{"formula": "CdIn6Cl8", "sg": "R-3, no. 148", "xc": "r2SCAN+rVV10 shifted to the HSE06 gap", "n(E ⊥ c) at 589 nm": 2.33, "n_c(589 nm)": 2.46}
{"formula": "NaGaGe", "sg": "P6_3/mmc, no. 194", "xc": "r2SCAN shifted to the HSE06 gap", "n(E ⊥ c) at 589 nm": 3.91, "n_c(589 nm)": 1.48}
{"formula": "C9H10AsNO4", "sg": "P-1, no. 2", "xc": "r2SCAN+rVV10 shifted to the HSE06 gap", "RI at 589 nm (38° from the c axis)": 1.56, "n (λ = 589 nm, E at 51° to a)": 1.88, "n (λ = 589 nm, E at 45° to a)": 2.12}
{"formula": "NaBaPuCl6", "sg": "P-31c, no. 163", "xc": "r2SCAN+rVV10 shifted to the HSE06 gap", "n(E ⊥ c) at 589 nm": 1.64, "n_c(589 nm)": 1.63}
{"formula": "CaB2O4", "sg": "P6_3, no. 173", "xc": "r2SCAN shifted to the HSE06 gap", "n(E ⊥ c) at 589 nm": 1.71, "n_c(589 nm)": 1.72}
{"formula": "AgMg2WO6", "sg": "P1, no. 1", "xc": "r2SCAN shifted to the HSE06 gap", "RI at 589 nm (41° from the c axis)": 1.50, "n (λ = 589 nm, E at 30° to a)": 1.78, "RI at 589 nm (vibration direction 29° from b)": 2.07}
{"formula": "Na2Mn2(C2O4)3·2H2O", "sg": "P21/c", "xc": "r2SCAN+U+rVV10 shifted to the HSE06 gap", "RI at 589 nm (9° from the c axis)": 1.51, "real part of the refractive index for E ∥ b at 589 nm": 1.63, "589 nm index of refraction with vibration direction approximately normal to (100)": 1.65}
{"formula": "YCr4Cm3O12", "sg": "Pm, no. 6", "xc": "r2SCAN+U shifted to the HSE06 gap", "RI at 589 nm (vibration direction 3° from b)": 2.23, "refractive index at 589 nm for light polarized along a": 2.24, "refractive index at 589 nm nearly normal to the ab plane": 2.25}
{"formula": "MnCrGeF6", "sg": "Cc", "xc": "r2SCAN+U shifted to the HSE06 gap", "RI at 589 nm (36° from the c axis)": 1.55, "n (λ = 589 nm, E at 30° to a)": 1.57, "real part of the refractive index for E ∥ b at 589 nm": 1.58}
{"formula": "Ba3GeN", "sg": "C2/m, no. 12", "xc": "r2SCAN+rVV10 shifted to the HSE06 gap", "refractive index n at 589 nm for polarisation normal to (100)": 3.13, "n_c(589 nm)": 3.35, "real part of the refractive index for E ∥ b at 589 nm": 3.64}
{"formula": "Li4PmTm3Te8", "sg": "R-3m", "xc": "r2SCAN+rVV10 shifted to the HSE06 gap", "n(E ⊥ c) at 589 nm": 3.25, "n_c(589 nm)": 2.97}
{"formula": "CuMg5Cl12", "sg": "C2/m", "xc": "r2SCAN+rVV10 shifted to the HSE06 gap", "RI at 589 nm (46° from the c axis)": 1.68, "n (λ = 589 nm, E at 36° to a)": 1.74, "real part of the refractive index for E ∥ b at 589 nm": 1.77}
{"formula": "K3Bi3PuS8", "sg": "R-3m", "xc": "r2SCAN+rVV10 shifted to the HSE06 gap", "n(E ⊥ c) at 589 nm": 2.87, "n_c(589 nm)": 2.49}
{"formula": "VO2", "sg": "Cc", "xc": "r2SCAN+U shifted to the HSE06 gap", "n (λ = 589 nm, E at 24° to a)": 2.64, "RI at 589 nm (22° from the c axis)": 2.91, "real part of the refractive index for E ∥ b at 589 nm": 3.56, "experiment": "VO2 (P21/c): refractive index 2.59"}
{"formula": "SrAg2Se2", "sg": "P-3m1, no. 164", "xc": "r2SCAN+rVV10 shifted to the HSE06 gap", "n(E ⊥ c) at 589 nm": 2.78, "n_c(589 nm)": 2.84}
{"formula": "Nd2US5", "sg": "Pnma, no. 62", "xc": "r2SCAN shifted to the HSE06 gap", "refractive index at 589 nm for light polarized along a": 2.88, "real part of the refractive index for E ∥ b at 589 nm": 3.00, "n_c(589 nm)": 2.95}
{"formula": "SrVAsO6", "sg": "P-31c, no. 163", "xc": "r2SCAN shifted to the HSE06 gap", "n(E ⊥ c) at 589 nm": 2.26, "n_c(589 nm)": 2.08}
{"formula": "KYSeS", "sg": "R3m, no. 160", "xc": "r2SCAN+rVV10 shifted to the HSE06 gap", "n(E ⊥ c) at 589 nm": 2.36, "n_c(589 nm)": 2.22}
{"formula": "Cs2Be2AsP", "sg": "Cm, no. 8", "xc": "r2SCAN+rVV10 shifted to the HSE06 gap", "RI at 589 nm (30° from the c axis)": 2.28, "n (λ = 589 nm, E at 47° to a)": 2.73, "real part of the refractive index for E ∥ b at 589 nm": 2.90}
{"formula": "BaSeO3", "sg": "P21/c", "xc": "r2SCAN shifted to the HSE06 gap", "n (λ = 589 nm, E at 12° to a)": 1.73, "real part of the refractive index for E ∥ b at 589 nm": 1.84, "RI at 589 nm (26° from the c axis)": 1.87}
{"formula": "CaMn2(PO4)2", "sg": "C2/c, no. 15", "xc": "r2SCAN+U shifted to the HSE06 gap", "RI at 589 nm (20° from the c axis)": 1.67, "real part of the refractive index for E ∥ b at 589 nm": 1.68, "n (λ = 589 nm, E at 46° to a)": 1.68}
{"formula": "KMn2VCl8", "sg": "C2/m, no. 12", "xc": "r2SCAN+U+rVV10 shifted to the HSE06 gap", "RI at 589 nm (38° from the c axis)": 1.83, "RI at 589 nm (vibration direction 39° from b)": 1.87, "n (λ = 589 nm, E at 28° to a)": 1.89}
{"formula": "C20H12F6O4", "sg": "P-1, no. 2", "xc": "r2SCAN+rVV10 shifted to the HSE06 gap", "n (λ = 589 nm, E at 29° to a)": 1.49, "RI at 589 nm (19° from the c axis)": 1.81, "RI at 589 nm (vibration direction 51° from b)": 2.13}
{"formula": "Na3Sr(CO3)(PO4)", "sg": "P2_1, no. 4", "xc": "r2SCAN shifted to the HSE06 gap", "real part of the refractive index for E ∥ b at 589 nm": 1.54, "RI at 589 nm (13° from the c axis)": 1.59, "n (λ = 589 nm, E at 15° to a)": 1.60, "experiment": "refractive index 1.565 (crawfordite, at 589 nm, greatest principal value, natural sample, about 0.81 Sr per formula)"}